Calculated properties

When positive charge carriers (holes) in BaPb in Cmcm is calculated with HSE06 + spin-orbit coupling, the largest ratio of power factor to scattering time at 300 K is 0.0024 ×10¹⁰ W/(m K² s).
When positive charge carriers (holes) in Ag₂BeSnSe₄ in I4̄2m is calculated with HSE06 + spin-orbit coupling, the largest ratio of power factor to scattering time at 300 K is 14 ×10¹⁰ W/(m K² s), the largest ratio of power factor to scattering time at 600 K is 38 ×10¹⁰ W/(m K² s) and the largest ratio of power factor to scattering time at 900 K is 56 ×10¹⁰ W/(m K² s).
When positive charge carriers (holes) in Sb₂AsSe₂ in C2/m is calculated with r²SCAN + spin-orbit coupling (remark: The undoped crystal's own electrons and holes change the coefficient by 10 μV/K or more up to 10¹⁹ per cm³ at 300 K, up to 10¹⁹ at 600 K and up to 10²⁰ at 900 K, and the second set's often at heavier doping and lower temperature too. Those values, of which some even have their sign reversed, hang on the gap, and on giving electrons and holes the same relaxation time. r2SCAN usually makes a gap too narrow. HSE06 gives these bands a gap of 0.29 eV), the maximum PF/τ at 300 K with a Seebeck coefficient of at least 100 μV/K in magnitude is 3.1 ×10¹⁰ W/(m K² s) and the maximum PF/τ at 600 K with a Seebeck coefficient of at least 100 μV/K in magnitude is 17 ×10¹⁰ W/(m K² s).
When positive charge carriers (holes) in chalcopyrite Ga₂AsP is calculated with r²SCAN + spin-orbit coupling, the largest ratio of power factor to scattering time at 300 K is 11 ×10¹⁰ W/(m K² s), the largest ratio of power factor to scattering time at 600 K is 36 ×10¹⁰ W/(m K² s) and the largest ratio of power factor to scattering time at 900 K is 69 ×10¹⁰ W/(m K² s).
We ran HSE06 + spin-orbit coupling on holes in HfZr2Pt4Sb4 in I-42m and found that its maximum PF/τ at 300 K with a Seebeck coefficient of at least 100 μV/K in magnitude is 13 ×10¹⁰ W/(m K² s).
We ran r²SCAN + spin-orbit coupling on holes in SbTeI in C2/m (remark: The undoped crystal's own electrons and holes change the coefficient by 10 μV/K or more up to 10¹⁹ per cm³ at 900 K, and the second set's often at heavier doping and lower temperature too. Those values hang on the gap, and on giving electrons and holes the same relaxation time. r2SCAN usually makes a gap too narrow. HSE06 gives these bands a gap of 1.04 eV) and found that its maximum PF/τ at 300 K with a Seebeck coefficient of at least 100 μV/K in magnitude is 7.6 ×10¹⁰ W/(m K² s).
When electrons in Na3AlP2 in Ibam is calculated with HSE06 + spin-orbit coupling, the largest ratio of power factor to scattering time at 300 K is 8.2 ×10¹⁰ W/(m K² s), the largest ratio of power factor to scattering time at 600 K is 26 ×10¹⁰ W/(m K² s) and the largest ratio of power factor to scattering time at 900 K is 48 ×10¹⁰ W/(m K² s).
When holes in AgAlSiSe4 in I-4 is calculated with HSE06 + spin-orbit coupling, the largest ratio of power factor to scattering time at 300 K is 19 ×10¹⁰ W/(m K² s), the largest ratio of power factor to scattering time at 600 K is 39 ×10¹⁰ W/(m K² s) and the largest ratio of power factor to scattering time at 900 K is 47 ×10¹⁰ W/(m K² s).